Computed values

HISS gives In2Se (R-3m) a cell volume (hexagonal axes, Z = 6) of 494.1 Å³.
DFT-PBEsol predicts that Sr2HgP2 (I4/mmm) has a cell volume of 301.3 Å³ and a number of atoms in the cell of 10.
DFT-PBEsol gives Ag2HgGeO4 (C2) a cell volume (Z = 2) of 230.2 Å³.
MACE-MPA-0 (machine-learned potential) predicts that AlCdTi4C2 (P-6m2) has a cell volume (8 atoms) of 115.8 Å³.
MEAM (force field) predicts that Al (Fm-3m) has a cell volume (4 atoms) of 66.03 Å³.
r2SCAN+D3(BJ) gives BaAs2F8 (C2/m) a cell volume of 322.1 Å³ and a number of atoms in the cell of 22.
PET-OMAD-S (machine-learned potential) predicts that MoW5N6 (P3m1) has a cell volume of 138.1 Å³, a number of formula units Z of 1 and a volume per atom of 11.51 Å³.
SevenNet-l3i5 (machine-learned potential) predicts that rutile titanium(IV) oxide (P42/mnm) has a cell volume of 64.21 Å³, a number of formula units Z of 2 and a volume per atom of 10.70 Å³.
r2SCAN+rVV10 predicts that Zr4RbCl5 (P2/c) has a cell volume of 1499 Å³ and a number of formula units Z of 6.
DFT-r2SCAN predicts that CdPbSe2 (P3m1) has a cell volume of 134.9 Å³ and a number of formula units Z of 1.
DFT-PBEsol predicts that Cr3Nb2Hf3N8 (Pm) has a cell volume of 161.9 Å³ and a number of formula units Z of 1.
r2SCAN+rVV10 gives Li2PtH6 (Fm-3m) a cell volume (36 atoms) of 293.4 Å³ and a volume per atom of 8.150 Å³.
DFT-PBEsol predicts that Mo2WTaN2 (P21/m) has a cell volume of 143.6 Å³, a number of formula units Z of 2 and a volume per atom of 11.97 Å³.
MACE-MPA-0 (machine-learned potential) predicts that ZnAg (P4/mmm) has a cell volume of 32.18 Å³ and a number of formula units Z of 1.
DFT-r2SCAN predicts that Rb2Cs4O (I4/mmm) has a cell volume (Z = 8) of 4080 Å³.
PBE+D3(BJ) gives ZnPbTe2 (P-4m2) a cell volume of 147.8 Å³ and a number of formula units Z of 1.
DFT-HSE06 predicts that PtRuO4 (Cmmm) has a cell volume of 125.6 Å³ and a number of formula units Z of 2.
DFT-PBE gives tetragonal zirconium(IV) oxide (remark: doubtful) a cell volume (6 atoms) of 68.66 Å³ and a volume per atom of 11.44 Å³.
DFT-PBE gives Mn6Sr3Si2 (I-42m) a cell volume (44 atoms) of 857.6 Å³.
DFT-r2SCAN gives CdRbF2Cl (P4mm) a cell volume of 113.4 Å³, a number of atoms in the cell of 5 and a volume per atom of 22.69 Å³.
DFT-r2SCAN predicts that AlTaSc2C2 (P63/mmc) has a cell volume (12 atoms) of 178.2 Å³.
DFT-r2SCAN gives OsHfP (P-62m) a cell volume of 135.3 Å³ and a number of atoms in the cell of 9.
WC gives PtRb2Te2 (Immm) a cell volume of 341.8 Å³ and a number of formula units Z of 2.
r2SCAN+rVV10 gives SnH6C2OSF2 (P-1) a cell volume (26 atoms) of 295.6 Å³.
revPBE+D3 gives CdSb (cadmium monoantimonide) (Pbca) a cell volume (Z = 8) of 449.3 Å³.
rev-vdW-DF2 predicts that cubic zinc telluride has a cell volume of 236.2 Å³, a number of formula units Z of 4 and a volume per atom of 29.53 Å³.
DFT-r2SCAN predicts that ZnCuNi (Pmm2) has a cell volume of 69.36 Å³ and a number of atoms in the cell of 6.
DFT-r2SCAN predicts that ReTi3Sc4N8 (R-3m) has a cell volume (hexagonal axes, 48 atoms) of 493.4 Å³.
DFT-r2SCAN gives BaRaSe2 (R-3m) a cell volume (hexagonal axes, Z = 3) of 460.8 Å³ and a volume per atom of 38.40 Å³.
DFT-PBE gives SrAl2O4 (P21) a cell volume (28 atoms) of 395.9 Å³.
DFT-PBEsol predicts that Be3ZnTe4 (P-43m) has a cell volume of 187.5 Å³ and a number of formula units Z of 1.
LAK predicts that CaSi2 (calcium disilicide) (Fm-3m) has a cell volume of 296.0 Å³ and a number of atoms in the cell of 12.